Calculated properties

formula & symmetry & functional & result \\
\hline
LaSeS & P2$_1$/c & r²SCAN & calculated band gap E$_g$ 0.11 eV \\
InAlBi2 & Pmn21 & PBEsol & volume per atom 34.8 Å³ per atom \\